Simulation summary

## cubic Cu2Mo in Fd-3m
PBEsol results
cell volume (24 atoms): 298.7 Å³

## YSc2In2N5 in I4/mmm
SevenNet-0 (machine-learned potential) results
cell volume: 256.3 Å³
number of atoms in the cell: 20

## cubic B6O12RbSb in P2_13
r2SCAN+rVV10 results
cell volume (80 atoms): 993.6 Å³

## orthorhombic CuO6Pt2Sr in Cmmm
r²SCAN results
cell volume: 241.4 Å³
number of formula units Z: 2